{"compound": "AgNiTi2F11", "space_group": "C2/m", "method": "PBE+U", "remark": "another spin order may be lower", "magnetic moment [μB per formula unit]": 2.00}
{"compound": "bismuth rhenium oxide (Bi2Re3O12)", "space_group": "#123", "method": "DFT-r2SCAN", "magnetic moment [μB per formula unit]": 0.00}
{"compound": "lanthanum zinc oxide (La2ZnO4)", "space_group": "#62", "method": "HSEsol", "magnetic moment [μB per formula unit]": 0.00}
{"compound": "NiTeSe4", "space_group": "#12", "method": "r2SCAN+rVV10", "magnetic moment [μB per formula unit]": 0.27}
{"compound": "cesium thallium iodide (CsTl4I5)", "space_group": "#123", "method": "rev-vdW-DF2", "magnetic moment [μB per formula unit]": 0.00}
{"compound": "Be12V", "space_group": "I4/mmm", "method": "revTPSS", "magnetic moment [μB per formula unit]": 0.47}
{"compound": "Fe-Pt-Ni compound Fe2PtNi", "space_group": "#47", "method": "revPBE", "magnetic moment [μB per formula unit]": 6.39}
{"compound": "calcium titanium oxide (CaTi2O4)", "space_group": "#63", "method": "DFT-PBEsol", "magnetic moment [μB per formula unit]": 0.00}
{"compound": "gadolinium silicide (GdSi)", "space_group": "#62", "method": "revPBE", "remark": "in its own antiferromagnetic order", "magnetic moment [μB per formula unit]": 0.00}
{"compound": "CoPt4Fe3", "space_group": "I4/mmm", "method": "DFT-HSE06", "remark": "not the ground state", "magnetic moment [μB per formula unit]": 11.30}
{"compound": "lanthanum gallium telluride (La5GaTe4)", "space_group": "#87", "method": "DFT-PBEsol", "magnetic moment [μB per formula unit]": 0.00}
{"compound": "Tc4CH", "space_group": "#63", "method": "DFT-r2SCAN", "magnetic moment [μB per formula unit]": 0.00}